Calculated properties

formula & symmetry & functional & electrons per atom (filled shells, Tl 6s) & band centre from the valence band top (filled shells, Tl 6s) [eV] & electrons per atom (filled shells, Tl 6p) & electrons per atom (filled shells, Hg 5d) & band centre from the valence band top (filled shells, Hg 5d) [eV] & electrons per atom (filled shells, Br 4p) \\
\hline
Tl2HgBr2 & P21/m & r²SCAN+rVV10 & 1.9 & -4.57 & 1.0 & 10 & -5.96 & 5.4 \\